Simulation summary

formula & symmetry & functional & largest linear electro-optic coefficient at constant strain [pm/V] & highest clamped EO figure of merit n³r [pm/V] & best-direction ratio of clamped n³r to the dielectric constant along the field [pm/V] \\
\hline
C$_3$O$_6$N$_8$ & No. 18 & at 0 K, r2SCAN+rVV10 & 3.69 & 15.9 & 4.50 \\